First-principles data

Si2Se in Cmcm / r2SCAN+D4 / density 3.26 g/cm³ / energy above competing phases 53 meV/atom
F-43m CdSe(110) on Pnma LaInO3(001) / r2SCAN+rVV10 with HSE06 band edges / valence offset (film less substrate) 1.13 eV / conduction offset (film less substrate) -1.83 eV
Nb3SIBr6 in P3m1 / r2SCAN+rVV10 / volume 26.0 Å³/atom
trigonal B7FMn3O13 boracite / r2SCAN+U and HSE06 / highest polar longitudinal frequency 1420 cm-1
GeSi8Sn3 in Cm, uniaxial strain ∥ [001]: -2.25%, transverse dimensions constant / r2SCAN / calculated band gap 0.00 eV
CsF6KLuNa in I-4 / HSE06 / highest zone-centre vibration of the computed cell 480.1 cm⁻¹
barysilite MnO21Pb8Si6 / r2SCAN+U / effective density of valence states at 300 K 5.8e+20 per cm³ / distance to the next valence band of its spin 0.00 eV / distance to the valence top of the other spin 0.63 eV
Ac2Br2Pb in R-3m / r2SCAN+rVV10 / volume 39.2 Å³/atom
Ca2Se3Sr in P-3m1 / r2SCAN and r2SCAN+rVV10 / highest polar longitudinal frequency 259 cm-1
anti-bixbyite Mg3N2, Si dopant on a N site (SiN), Wyckoff site 8a, x = 0, y = 0, z = 0 / HSE06 (remark: further charges may be stable) / transition level above valence band (+3/0) 1.66 eV / transition level below conduction band (+3/0) 1.10 eV / transition level above valence band (0/-1) 2.03 eV / transition level below conduction band (0/-1) 0.72 eV
NbAs2(20-1) deposited on HgCdTe2(001) [zincblende (100)] / r2SCAN+rVV10 with HSE06 band edges (remark: this method failed a lab check: a barrier's change between two metals on one substrate) / electron barrier 0.384 eV / hole barrier 0.0489 eV
Au3Rb3Sb2 in R-3m, p-type transport / HSE06 + spin-orbit coupling / Seebeck coefficient at 900 K (doping 1e+18 per cm³) 718 μV/K / Seebeck coefficient at 900 K (doping 1e+19 per cm³) 521 μV/K / Seebeck coefficient at 900 K (doping 1e+20 per cm³) 323 μV/K / Seebeck coefficient at 900 K (doping 1e+21 per cm³) 134 μV/K